{"formula": "hexagonal Ba4Al3Si5", "sg": "P-6m2, no. 187", "xc": "r2SCAN", "unit cell volume (Z = 1) [Å³]": 327.1}